Computed values

N12 predicts that tetragonal diiron arsenide (P4/nmm) (remark: doubtful: it relaxed to a cell whose proportions differ from the given one's by over 8%) has a volume of the conventional unit cell (Z = 2) of 70.53 Å³ and a volume per atom of 11.75 Å³.
HSEsol predicts that AgBS2 (P-4m2) has a volume of the conventional unit cell of 62.80 Å³ and a number of atoms in the cell of 4.
r²SCAN gives tetragonal BaCa2SnO (P4/mmm) a volume of the conventional unit cell of 131.3 Å³ and a number of formula units Z of 1.
HSE gives orthorhombic CaPtPb2O6 (Cmmm) a volume of the conventional unit cell of 276.2 Å³ and a number of formula units Z of 2.
r²SCAN gives orthorhombic CeNiC2 (Amm2) a volume of the conventional unit cell of 105.4 Å³ and a number of atoms in the cell of 8.
GGA-PBEsol predicts that monoclinic AlGa3Ti2O10 (Cm) has a volume of the conventional unit cell of 349.0 Å³, a number of formula units Z of 2 and a volume per atom of 10.91 Å³.
GGA-PBEsol gives cubic Nb6TeS (Pm-3) a volume of the conventional unit cell of 134.0 Å³ and a number of formula units Z of 1.
DFT-LDA predicts that rhombohedral Cu2AgIn4 (R-3m) has a volume of the conventional unit cell (hexagonal axes, Z = 3) of 413.0 Å³.
r2SCAN+rVV10 predicts that monoclinic SnHfS2Se2 (P2/m) has a volume of the conventional unit cell (Z = 1) of 146.4 Å³.
r²SCAN gives tetragonal Mn2FeAuN (P4/mmm) a volume of the conventional unit cell (5 atoms) of 62.45 Å³ and a volume per atom of 12.49 Å³.
r2SCAN+rVV10 gives orthorhombic PbSn5O12 (Cmmm) a volume of the conventional unit cell of 442.8 Å³ and a number of atoms in the cell of 36.
DFT-LDA gives ScSbSeTe2 (R3m) a volume of the conventional unit cell (hexagonal axes) of 411.0 Å³ and a number of formula units Z of 3.
r²SCAN gives CaPdAlSi2 (I-4m2) a volume of the conventional unit cell (10 atoms) of 175.4 Å³.
r2SCAN+rVV10 predicts that orthorhombic Ac3SiSe2 (Immm) has a volume of the conventional unit cell of 390.0 Å³ and a number of formula units Z of 2.
r2SCAN+D4 predicts that Mg2SiO4 (Fd-3m) has a volume of the conventional unit cell of 520.2 Å³ and a number of formula units Z of 8.
rev-vdW-DF2 gives monoclinic AsSb5 (Cm) a volume of the conventional unit cell of 371.2 Å³ and a number of atoms in the cell of 12.
GGA-PBEsol gives tetragonal HfZrAl6 (I4mm) a volume of the conventional unit cell of 270.8 Å³, a number of formula units Z of 2 and a volume per atom of 16.92 Å³.
rVV10 gives monoclinic Hf2ZrSnSe2S6 (Cm) a volume of the conventional unit cell (Z = 2) of 577.1 Å³.
r²SCAN gives PtAu4Cu3 (Pmmm) a volume of the conventional unit cell (8 atoms) of 120.7 Å³.
TPSS predicts that Sr2PbTiO6 (P4/mmm) has a volume of the conventional unit cell (10 atoms) of 139.1 Å³.
SevenNet-0+D3(BJ) (machine-learned potential) predicts that LuHBrI (P3m1) has a volume of the conventional unit cell (16 atoms) of 362.2 Å³.
GFN1-xTB (tight binding) predicts that orthorhombic GaAlP2 (Pmn21) has a volume of the conventional unit cell of 175.4 Å³ and a number of atoms in the cell of 8.
r²SCAN gives triclinic GaHf2O4 (P1) a volume of the conventional unit cell (77 atoms) of 1000 Å³ and a volume per atom of 12.99 Å³.
GGA-PBE predicts that RbAu3S2 (C2/m) has a volume of the conventional unit cell (Z = 4) of 719.1 Å³.